First-principles data

crystal, symmetry, functional, result
AgHg₂AlS₄, I4̄2m, PET-MAD-S 1.6 (machine-learned potential), cell volume (Z = 2) 377.7 Å³
PdAg₃Au₂, P6/mmm, DFT-r2SCAN, unit cell volume (12 atoms) 205.9 Å³
Na₂PtF₄, P4/mmm, DFT-HSE06, unit cell volume (7 atoms) 103.0 Å³; volume per atom 14.72 Å³
SnGeS₄, I4₁/a, DFT (LDA), cell volume (24 atoms) 539.4 Å³
scheelite CeNbO₄, -, r2SCAN+U, unit-cell volume (24 atoms) 332.4 Å³
CsNpF₄, Pnma, r2SCAN+U, volume of the conventional unit cell (Z = 4) 427.7 Å³
Y2CoSe2F4, P3m1, r2SCAN+rVV10, unit cell volume 1131 Å³; number of atoms in the cell 72; volume per atom 15.71 Å³
Bi2O2Te, I4/mmm, MACE-MPA-0 (machine-learned potential), conventional cell volume (Z = 2) 205.7 Å³
BaReO₃, P6₃/mmc, DFT-HSE06, cell volume V 537.6 Å³; number of atoms in the cell 40; volume per atom 13.44 Å³
ZnGa2GeN4, I-42m, DFT-r2SCAN, volume of the conventional unit cell (Z = 2) 182.3 Å³
BaCa₂P₂, P3̄m1, r2SCAN+rVV10, conventional cell volume (5 atoms) 152.7 Å³; volume per atom 30.54 Å³
Al5GaP5As, Pmm2, SevenNet-l3i5 (machine-learned potential), volume of the unit cell 254.3 Å³; number of atoms in the cell 12
Zr₂TiCrN₄, P2/m, DFT-PBE, volume of the conventional unit cell 85.24 Å³; number of atoms in the cell 8
L10 CrPt, P4/mmm, MS-PBEl, volume of the unit cell (2 atoms) 27.57 Å³; volume per atom 13.79 Å³
FeB-type TiSi, Pnma, TPSS, unit cell volume (8 atoms) 117.0 Å³
NaH₂I, P2₁/m, r2SCAN+D3(BJ), unit cell volume (Z = 2) 187.0 Å³
Zr23TaN12, Pmm2, DFT-r2SCAN, cell volume V 576.0 Å³; number of formula units Z 1
Hf2Zr3TiFeSe2, Cm, r2SCAN+rVV10, unit cell volume (36 atoms) 661.9 Å³
NiCuPb₂, P3̄m1, DFT-r2SCAN, unit cell volume (Z = 1) 78.29 Å³; volume per atom 19.57 Å³
La₂C₂P₄ClF, Pm, DFT-PBEsol, unit-cell volume 207.7 Å³; number of atoms in the cell 10
Y₂Cu₄AlGa₃, Amm2, DFT-r2SCAN, unit cell volume 339.4 Å³; number of formula units Z 2
SiNH₂Cl₆, P1, r2SCAN+D4, unit cell volume (20 atoms) 469.4 Å³
Cs₇Co₄F₁₅, P2₁/c, r2SCAN+U, cell volume (Z = 2) 1003 Å³
NaCl-type CrC, -, DFT-PBEsol, unit-cell volume 65.95 Å³; number of formula units Z 4
Rb₂SnO₂, P2₁2₁2₁, r2SCAN+rVV10, cell volume (Z = 4) 471.8 Å³
ZrAuRh, I4mm, DFT-PBEsol, volume of the conventional unit cell 102.9 Å³; number of atoms in the cell 6; volume per atom 17.16 Å³
Ir₂HfIn, I4/mmm, DFT-r2SCAN, unit cell volume (8 atoms) 134.8 Å³; volume per atom 16.85 Å³
Te2Ta2O9, Fdd2, DFT-PBEsol, conventional cell volume (Z = 8) 1438 Å³
HfZr₄Zn, P4/mmm, PET-OMat-S (machine-learned potential), volume of the unit cell (Z = 1) 130.0 Å³
BaSrHfTiO₆, F4̄3m, MACE-MPA-0 (machine-learned potential), cell volume 543.3 Å³; number of formula units Z 4
Hf2ReS3Se2Te, Cm, rev-vdW-DF2, volume of the conventional unit cell (Z = 2) 404.2 Å³; volume per atom 22.45 Å³
Ba₂SrCaSe₄, P2/m, SevenNet-l3i5 (machine-learned potential), unit cell volume 264.4 Å³; number of atoms in the cell 8